Simulation summary

| Crystal | Symmetry | Case | Functional | Remark | ω_max(Γ) [cm-1] |
|---|---|---|---|---|---|
| CdZn2SeTe2 | P3m1 | - | PBEsol | without LO-TO splitting | 215 |
| AlB4P3As2 | R3m | pressure: 6 GPa | r2SCAN | without LO-TO splitting | 800 |
| In2BNP2 | Cm | -0.75% uniaxial strain along [001] | r2SCAN | without LO-TO splitting | 927 |
| scandium dioxide | C2/m | +1.5% uniaxial deformation along [100] | HSE06 | without LO-TO splitting | 1037 |
| Sr2AuF6 (strontium gold fluoride) | Cmce | - | r2SCAN | without LO-TO splitting | 466 |
| Cs2NaCaF6 (cesium sodium calcium fluoride) | Fm-3m | pressure: 6 GPa | HSE06 | without LO-TO splitting | 445 |
| MoSi2-type Au2Al | - | (001) in-plane biaxial strain of -1% | PBEsol+SOC | without LO-TO splitting | 212 |
| rubidium tetrafluoroaluminate | P4/mbm | - | r2SCAN | without LO-TO splitting | 677 |
| GaSc3SeTe5 | Pm | - | rVV10 | without LO-TO splitting | 248 |
| ZnGaAlSiAs4 | I-4 | - | HSEsol | without LO-TO splitting | 404 |
| Ag3AsSe4 | P-43m | - | r2SCAN | without LO-TO splitting | 233 |
| magnesium carbodiimide | R-3m | shear strain of +2.25% between the [11-20] and [1-100] directions | PBEsol | without LO-TO splitting | 2119 |
| C10H18Br2N4S2Sn | P-1 | - | rVV10 | without LO-TO splitting | 3306 |
| C18H10F3NO6S4 | P-1 | - | PET-OMat-S+D3(BJ) (machine-learned potential) | without LO-TO splitting | 3136 |
| KMg2Cd2As3 | R-3m | - | PBEsol | without LO-TO splitting | 331 |
| VTa3CN3 | P3m1 | - | SevenNet-l3i5 (machine-learned potential) | without LO-TO splitting | 773 |
| KYPo2 | P63/mmc | - | PBEsol | without LO-TO splitting | 171 |
| KLa2NbO6 (potassium lanthanum niobium oxide) | C2/m | +2% biaxial strain in (001), no Poisson relaxation | r2SCAN | without LO-TO splitting | 780 |
| Al2SbAsS6Se2 | P1 | - | PET-MAD-S 1.6 (machine-learned potential) | without LO-TO splitting | 462 |
| MgSc2Ni intermetallic | P4/mmm | - | MACE-MPA-0 (machine-learned potential) | without LO-TO splitting | 222 |
| ordered Ga0.25Al0.75N | P3m1 | +1.2% uniaxial deformation along [0001] | r2SCAN | without LO-TO splitting | 825 |
| MgLa2 intermetallic | Cmcm | - | PBEsol | without LO-TO splitting | 194 |
| WTi5C4Si2 | P3m1 | - | SevenNet-l3i5 (machine-learned potential) | without LO-TO splitting | 634 |
| Cr3MoSe8 | Pm | - | r2SCAN+rVV10 | without LO-TO splitting | 349 |